DFT results

NiYI (No. 164)
functional: HSE06
calculated energy gap: 0.00 eV

CdCaLi (No. 63)
functional: r²SCAN
volume: 24.9 Å^3/atom

Hg3MgF6 (No. 155)
functional: r²SCAN+rVV10
volume: 16.2 Å^3/atom

ScTlSe2 (No. 140)
functional: r²SCAN
volume: 28.9 Å^3/atom

AgNa5Ge2S7 (No. 15)
functional: r²SCAN
net magnetization: 0.00 μ_B/atom

BeHfSi (No. 194)
functional: r²SCAN
mass per unit volume: 8.52 g/cm3
atomisation energy per atom: 5.63 eV atom⁻¹
N(EF): 0.119 per eV per atom

potassium tantalate (KTaO3) (No. 221), -1% biaxial strain in the (001) plane
functional: PW91
calculated energy gap: 2.14 eV
experimental value: KTaO3 (Pm-3m): band gap = 3.5 eV (n-type)

Al2LiB4 (No. 71)
functional: r²SCAN
volume: 9.3 Å^3/atom